{"compound": "tetragonal SrHCl(001)/palmierite-type Sr3V2O8(0001) interface", "method": "r²SCAN+rVV10 with HSE06 band edges", "valence band offset Ev(film) − Ev(substrate) [eV]": -1.12, "conduction band offset Ec(film) − Ec(substrate) [eV]": -1.31}
{"compound": "Fm-3m Tl2PtCl6(100) on P42/mnm SnO2(100), fit 2", "method": "r²SCAN+rVV10 with HSE06 band edges", "valence band offset Ev(film) − Ev(substrate) [eV]": 2.21, "conduction band offset Ec(film) − Ec(substrate) [eV]": 1.92}
{"compound": "TiO2(100) [P4_2/mnm]/cubic FeSi(100) interface", "method": "r²SCAN+rVV10 with HSE06 band edges", "valence band offset Ev(film) − Ev(substrate) [eV]": -2.37, "conduction band offset Ec(film) − Ec(substrate) [eV]": -0.45}
{"compound": "cuprite Cu2O(110)/monoclinic As2Se3(010) interface", "method": "r²SCAN+rVV10 with HSE06 band edges", "valence band offset Ev(film) − Ev(substrate) [eV]": 0.68, "conduction band offset Ec(film) − Ec(substrate) [eV]": 0.66}